First-principles data

rev-vdW-DF2 gives Hf₂WS₂Se₄ (space group No. 156) a unit cell volume of 200.3 Å³ and a number of atoms in the cell of 9.
r2SCAN+U gives PrMoO₄ (space group No. 15) a cell volume (Z = 4) of 323.3 Å³ and a volume per atom of 13.47 Å³.
PET-OMat-S (machine-learned potential) predicts that Au₂P₃TeI₂ (space group No. 6) has a unit cell volume of 217.0 Å³, a number of formula units Z of 1 and a volume per atom of 27.12 Å³.
r2SCAN predicts that Sn₇C (space group No. 215) has a volume of the conventional unit cell of 237.9 Å³ and a number of formula units Z of 1.
r2SCAN predicts that CeCu₂P₂ (space group No. 164) has a volume of the conventional unit cell (Z = 1) of 86.80 Å³ and a volume per atom of 17.36 Å³.
SevenNet-l3i5 (machine-learned potential) predicts that In₅PdSn₂ (space group No. 25) (remark: doubtful: it relaxed to a cell whose proportions differ from the given one's by over 8%) has a volume of the conventional unit cell (8 atoms) of 204.2 Å³.
r2SCAN+rVV10 predicts that K3LuCl6 (space group R-3) has a volume of the unit cell (hexagonal axes) of 924.6 Å³, a number of atoms in the cell of 30 and a volume per atom of 30.82 Å³.
PET-MAD-S 1.6 (machine-learned potential) predicts that CsAgTe (space group No. 187) has a volume of the conventional unit cell (Z = 1) of 113.3 Å³.